compound; space group; method; result
Cd2Hg4STe5; P3m1; GGA-PBEsol; cell volume (12 atoms) 393.3 Å³
neodymium gallate; Pm-3m; SevenNet-0 (machine-learned potential); "cell volume 58.41 Å³; number of formula units Z 1; volume per atom 11.68 Å³"
CrFeC₂; P-6m2; PET-OMat-S (machine-learned potential); "cell volume 37.89 Å³; number of atoms in the cell 4; volume per atom 9.472 Å³"
Sn₇C; Pmm2; GGA-PBEsol; cell volume (8 atoms) 232.7 Å³